## rhombohedral HfZnO$_3$ in R3c
PET-MAD-S 1.6 (machine-learned potential) results
unit-cell volume (hexagonal axes): 346.5 Å³
number of formula units Z: 6
volume per atom: 11.55 Å³